Calculated properties

magnesium impurity on the gallium site at the ErAs(001)-on-GaAs(001) interface, arsenic-terminated, 1.56×10¹⁴ per cm² / hybrid DFT (HSE06) (remark: the Fermi level reaches a band edge; a coarse k-mesh; an idealized interface; the same calculation in r2SCAN failed its lab check on Si and Ge) / shift of the electron barrier (doped less clean) 0.02 eV
In_Si at the Y$_3$Si$_5$(0001)/Si(111) interface, 1.3×10¹⁴ per cm² / hybrid DFT (HSE06) (remark: a nearly equal site gives another shift; an idealized interface; the same calculation in r2SCAN failed its lab check) / shift of the electron barrier (doped less clean) 0.25 eV
Al_Si at the NiSi(001)/Si(001) interface, 1.12×10¹⁴ per cm² / hybrid DFT (HSE06) (remark: this method puts another site lower; an idealized interface; the same calculation in r2SCAN failed its lab check) / shift of the electron barrier (doped less clean) -0.01 eV